Compound, Symmetry, Functional, Remark, Result
Hg3AsS4Br, P63mc, DFT-r2SCAN, -, formation energy from the elements -0.28 eV per atom
CoNiZn2, I4/mmm, DFT-r2SCAN, "metallic, and in good metals electrons carry most of the heat", "Pugh ratio (K/G) 2.58; speed of sound (longitudinal) 5.18 km/s; transverse elastic wave velocity vt 2.62 km/s; average sound speed v_avg 2.94 km/s; θD 383 K; κL,min 1.1 W m-1 K-1"